crystal; symmetry; theory; result
LuCuO₂; R3̄m; DFT-r2SCAN; unit cell volume (hexagonal axes, 12 atoms) 173.6 Å³
WMoS2Te2; Cm; r2SCAN+D3(BJ); "unit cell volume 253.7 Å³; number of formula units Z 2"
Cd₂LaTaN₄; I4̄m2; MACE-MPA-0 (machine-learned potential); unit cell volume (Z = 2) 229.2 Å³
Y(BF4)3; P63/m; DFT-r2SCAN; unit cell volume (Z = 2) 382.4 Å³
CdZnBe3S5; P1; r2SCAN+rVV10; "unit cell volume 340.6 Å³; number of formula units Z 2"
W₂FeB₂; P4/mbm; DFT-r2SCAN; "unit cell volume (Z = 2) 105.2 Å³; volume per atom 10.52 Å³"
C49 zirconium disilicide; -; MACE-MPA-0 (machine-learned potential); "unit cell volume 200.5 Å³; number of atoms in the cell 12"
lutetium carbodiimide; R32; DFT-r2SCAN; "unit cell volume (hexagonal axes) 500.3 Å³; number of formula units Z 3"
Pb₇STe₆; R3̄m; DFT-r2SCAN; "unit cell volume (hexagonal axes) 1411 Å³; number of formula units Z 3; volume per atom 33.59 Å³"
zincblende aluminium arsenide; -; GFN1-xTB (tight binding); "unit cell volume 173.7 Å³; number of atoms in the cell 8"
InTlBi₂; P3m1; DFT-PBEsol; unit cell volume (Z = 1) 156.3 Å³
Co₃BeSi₄; C2/m; DFT-r2SCAN; "unit cell volume 367.7 Å³; number of atoms in the cell 32; volume per atom 11.49 Å³"